Calculated properties

AgAlSe2 (space group P-4m2), at 300 K by r²SCAN+rVV10 -> median phonon group velocity (heat-carrying modes, κ_max direction) 2.0 km s⁻¹, median heat-carrier lifetime in the most thermally conductive direction 2.4 ps
CsS8Sc5 (space group C2/m), at 300 K by DFT (r2SCAN) -> median speed of heat-carrying phonons along the lowest-κ direction 1.7 km s⁻¹, median heat-carrier lifetime in the least thermally conductive direction 19 ps
3R-Cl2Zr (space group R3m), at 600 K by r²SCAN+rVV10 -> median phonon group velocity (heat-carrying modes, κ_max direction) 2.8 km s⁻¹, median heat-carrier lifetime in the most thermally conductive direction 8.2 ps
LiH2C5O4 (space group P-1), at 300 K by DFT (r2SCAN) -> median group velocity vg of the heat carriers 2.5 km s⁻¹
CrMoS2Se2 (space group P-6m2), at 600 K by r²SCAN+rVV10 -> median phonon group velocity (heat-carrying modes, κ_max direction) 2.7 km s⁻¹, median heat-carrier lifetime in the most thermally conductive direction 15 ps
Sr2Mn2OSe2F2 (space group I4/mmm), at 300 K by DFT (r2SCAN) -> median speed of heat-carrying phonons along the lowest-κ direction 1.7 km s⁻¹, median heat-carrier lifetime in the least thermally conductive direction 3.7 ps
ClO2SbSr (space group Cmcm), at 300 K by DFT (r2SCAN) -> median speed of heat-carrying phonons along the lowest-κ direction 1.7 km s⁻¹, median heat-carrier lifetime in the least thermally conductive direction 15 ps
Gd2O4Sr (space group Pnma), at 300 K by DFT (r2SCAN) -> median speed of heat-carrying phonons along the lowest-κ direction 2.0 km s⁻¹, median heat-carrier lifetime in the least thermally conductive direction 11 ps
AsBO5Pb (space group P3_1), at 300 K by DFT (r2SCAN) -> median phonon group velocity (heat-carrying modes, κ_max direction) 2.3 km s⁻¹
Tb3ONSe2 (space group C2/m), at 300 K by DFT (r2SCAN) -> median speed of heat-carrying phonons along the lowest-κ direction 1.5 km s⁻¹, median heat-carrier lifetime in the least thermally conductive direction 19 ps
tetragonal LaOCl (space group P4/nmm), at 600 K by DFT (r2SCAN) -> median speed of heat-carrying phonons along the lowest-κ direction 1.6 km s⁻¹, median heat-carrier lifetime in the least thermally conductive direction 4.6 ps
CsNp(PO4)2 (space group P-3), at 300 K by DFT (r2SCAN) -> median speed of heat-carrying phonons along the lowest-κ direction 1.1 km s⁻¹, median heat-carrier lifetime in the least thermally conductive direction 9.8 ps
AuMnO3 (space group P2_1/m), at 600 K by r²SCAN+U -> median phonon group velocity (heat-carrying modes, κ_max direction) 2.3 km s⁻¹, median heat-carrier lifetime in the most thermally conductive direction 9.2 ps
Ge2P2S6 (space group P21/c), at 300 K by DFT (r2SCAN) -> median speed of heat-carrying phonons along the lowest-κ direction 1.5 km s⁻¹, median heat-carrier lifetime in the least thermally conductive direction 15 ps
AgAuSe4 (space group P2/c), at 600 K by DFT (r2SCAN) -> median phonon group velocity (heat-carrying modes, κ_max direction) 1.3 km s⁻¹, median heat-carrier lifetime in the most thermally conductive direction 9.9 ps
NiO4Pt (space group Cmmm), at 300 K by r²SCAN+U -> median phonon group velocity (heat-carrying modes, κ_max direction) 3.1 km s⁻¹, median heat-carrier lifetime in the most thermally conductive direction 18 ps
Al2SrTe4 (space group P4/nbm), at 300 K by r²SCAN+rVV10 -> median phonon group velocity (heat-carrying modes, κ_max direction) 1.5 km s⁻¹, median heat-carrier lifetime in the most thermally conductive direction 12 ps
AgSSb (space group Pnma), at 300 K by r²SCAN+rVV10 -> median speed of heat-carrying phonons along the lowest-κ direction 0.85 km s⁻¹, median heat-carrier lifetime in the least thermally conductive direction 3.5 ps
Ge2S3Sb (space group P2_1/m), at 300 K by r²SCAN+rVV10 -> median speed of heat-carrying phonons along the lowest-κ direction 1.3 km s⁻¹, median heat-carrier lifetime in the least thermally conductive direction 19 ps
C2Cs2Pt (space group P-3m1), at 600 K by DFT (r2SCAN) -> median phonon group velocity (heat-carrying modes, κ_max direction) 6.2 km s⁻¹, median heat-carrier lifetime in the most thermally conductive direction 1.2 ps
InNTi2 MAX phase, at 600 K by DFT (r2SCAN) -> median speed of heat-carrying phonons along the lowest-κ direction 2.7 km s⁻¹, median heat-carrier lifetime in the least thermally conductive direction 21 ps
CaNb2O6 (space group C2/m), at 600 K by DFT (r2SCAN) -> median phonon group velocity (heat-carrying modes, κ_max direction) 2.7 km s⁻¹, median heat-carrier lifetime in the most thermally conductive direction 2.0 ps
LiBiPd2O4 (space group P4/nmm), at 300 K by DFT (r2SCAN) -> median phonon group velocity (heat-carrying modes, κ_max direction) 1.6 km s⁻¹, median heat-carrier lifetime in the most thermally conductive direction 43 ps
O7S2Zn (space group P-1), at 300 K by DFT (r2SCAN) -> median group velocity vg of the heat carriers 2.5 km s⁻¹